First-principles data

formula, symmetry, case, method, remark, result
orthorhombic Ba2BiAlS5(010), "Cmc21, no. 36", "S termination above Bi, from the bulk band edges", hybrid DFT (HSE06), -, surface ionization energy 5.9 eV
orthorhombic TiTaO4, "Cmmm, no. 65", -, r2SCAN+U, -, hull distance 45 meV atom⁻¹; density ρ 7.07 g/cc; SOC-corrected formation energy -3.191 eV per atom
tetragonal NdAu2Ge2, "I4/mmm, no. 139", -, DFT (r2SCAN), -, g(E_F) 0.25 per eV per atom
cubic CdPo, "F-43m, no. 216", -, r2SCAN+rVV10, -, g(E_F) 0.002 per eV per atom
tetragonal La2Pd4SnGe3, "P-4m2, no. 115", -, DFT (r2SCAN), -, "real dielectric function ε_1(633 nm) -4.0; optical dielectric constant (imaginary part, 633 nm) 13"
monoclinic K3BaCu7S6, "C2/m, no. 12", -, DFT (r2SCAN), -, energy separation ΔE to the next valence band 0.00 eV
rock-salt MgO, -, vacancy–N complex (V_{Mg}–N_{O}), PBE0, N_O–v_Mg(+3) can rearrange into a lower defect; N_O–v_Mg can rearrange into a lower defect, ε(3+/+) − E_v 1.38 eV
monoclinic Ag3OsI2Br6, "C2/m, no. 12", -, r2SCAN+rVV10, -, Ag 4d partial density of states at the Fermi level per eV per Ag atom 0.11; Os 5d partial density of states at the Fermi level per eV per Os atom 0.76; I 5p partial density of states at the Fermi level per eV per I atom 0.27; Br 4p partial density of states at the Fermi level per eV per Br atom 0.11
tetragonal Mo2FeNi, "P4/mmm, no. 123", -, DFT (r2SCAN), -, cell volume per atom 13 Å3/atom
monoclinic Ti4Ni3Zn2, "C2/m, no. 12", -, DFT (r2SCAN), -, Zn-site V_zz -2.75 ×10²¹ V/m²; quadrupole asymmetry parameter for zinc 0.29; magnitude of C_Q(Zn) 8.12 MHz; highest Zn NQR frequency 2.40 MHz
ZrTi, Amm2, start: r²SCAN, G0W0 from r2SCAN, -, G0W0 electron lifetime at 2 eV 3.0 fs; G0W0 electron inelastic mean free path at 2 eV 0.6 nm; τ_h at 2 eV (G₀W₀) 3.0 fs; hole IMFP at 2 eV (G0W0) 0.6 nm; G0W0 electron inelastic mean free path at 5 eV 0.2 nm
tetragonal RbNa2NiO2, "I4/mmm, no. 139", -, DFT (r2SCAN), -, effective mass of conduction electrons within the a–b plane 50 m_e; electron mass parallel to the c-axis 16 m_e